First-principles data

1. Os2RbS6 in Fd-3m, no. 227: MACE-MPA-0 (machine-learned potential) conventional cell volume 1693 Å³, number of atoms in the cell 72, volume per atom 23.52 Å³